r2SCAN run on Pa₂Co₆B [No. 225] finished: volume of the conventional unit cell = 451.4 Å³, number of formula units Z = 4
PBEsol run on ZrTiCu₄In₂ [No. 123] finished: unit-cell volume = 122.5 Å³, number of formula units Z = 1
r2SCAN+rVV10 run on UCCl [No. 12] finished: unit cell volume (12 atoms) = 239.3 Å³
PBEsol run on Mo₂GaSi [No. 194] finished: conventional cell volume = 126.8 Å³, number of atoms in the cell = 8
PET-OMat-S (machine-learned potential) run on ReSn₄ [No. 139] finished: volume of the conventional unit cell = 256.9 Å³, number of formula units Z = 2, volume per atom = 25.69 Å³
r2SCAN+D3(BJ) run on In₂S₂Te [No. 109] finished: unit cell volume = 622.0 Å³, number of formula units Z = 4
r2SCAN run on CaScHf2N4 [R-3m] finished: volume of the unit cell (hexagonal axes) = 292.6 Å³, number of atoms in the cell = 24
HSE06 run on Sc2CrReCSi2 [P1] finished: volume of the unit cell = 102.2 Å³, number of atoms in the cell = 7